Calculated properties

| Compound | Space group | Case | Theory | Result |
|---|---|---|---|---|
| ScRh2Sn2 | Pmmn | - | r2SCAN | energy above the ground-state hull 25 meV/atom; E_coh per atom 5.06 eV atom⁻¹; DOS(EF) 0.31 per eV per atom; bare Sommerfeld coefficient 3.60 mJ/(mol K²); theoretical density 8.48 g/cm^3; E_form (SOC) -0.766 eV atom⁻¹ |
| NiPtSi2 | Pmc21 | - | PBEsol+DMFT | electronic specific heat coefficient 2.220 mJ/(mol K²) |
| Ni2In2Ga | Immm | - | r2SCAN | energy above the ground-state hull 69 meV/atom; E_coh per atom 3.61 eV atom⁻¹; DOS(EF) 0.40 per eV per atom; bare Sommerfeld coefficient 4.70 mJ/(mol K²); theoretical density 8.68 g/cm^3 |
| Al2B3P5 | Imm2 | - | r2SCAN | frequency of the lowest Γ-point optical mode (negative values denote imaginary frequencies) 123.0 cm^-1; coefficient of linear expansion at room temperature averaged over the three principal axes 3.117 ppm/K; average Grüneisen parameter at room temperature 0.585; Cp at room temperature 175.1 J/(mol K); S(298.15 K) 145.4 J/(mol K) |
| B2 RuAl | Pm-3m | - | PBEsol | coefficient of linear expansion at room temperature averaged over the three principal axes 7.907 ppm/K; average Grüneisen parameter at room temperature 1.837; Cp at room temperature 45.86 J/(mol K); S(298.15 K) 50.56 J/(mol K) |
| Zr3NbGa2C2 | P-3m1 | - | PBEsol+DMFT | electronic specific heat coefficient 6.640 mJ/(mol K²) |
| MgIn2Ga9 | P4/mmm | - | r2SCAN | energy above the ground-state hull 120 meV/atom; E_coh per atom 2.59 eV atom⁻¹; DOS(EF) 0.40 per eV per atom; bare Sommerfeld coefficient 11.4 mJ/(mol K²); theoretical density 6.16 g/cm^3 |
| HfMoB4 | P6/mmm | - | PBEsol | frequency of the lowest Γ-point optical mode (negative values denote imaginary frequencies) 151.2 cm^-1; coefficient of linear expansion at room temperature averaged over the three principal axes 6.182 ppm/K; CTE perpendicular to c at room temperature 3.857 ppm/K; CTE ∥ c at room temperature 10.83 ppm/K; average Grüneisen parameter at room temperature 1.785; Cp at room temperature 101.04 J/(mol K) |
| TiTe | P-6m2 | - | PBEsol | S(298.15 K) 62.48 J/(mol K) |
| CoNi4Cu3 | P2/m | biaxially strained by +2% in the (001) plane | PBEsol+DMFT | electronic specific heat coefficient 110.80 mJ/(mol K²) |
| MgBe2Te3 | Cc | - | r2SCAN+rVV10 | constant-volume heat capacity at 50 K 43.8 J/(mol K); constant-volume heat capacity at 100 K 76.2 J/(mol K); constant-volume heat capacity at 200 K 114.6 J/(mol K); constant-volume heat capacity at 298 K 130.8 J/(mol K); constant-volume heat capacity at 600 K 144.6 J/(mol K); constant-volume heat capacity at 1000 K 147.6 J/(mol K) |
| Y2MgZn2 | P4/mbm | - | r2SCAN | energy above the ground-state hull 5 meV/atom; E_coh per atom 2.92 eV atom⁻¹; DOS(EF) 0.65 per eV per atom; bare Sommerfeld coefficient 7.65 mJ/(mol K²); theoretical density 4.75 g/cm^3 |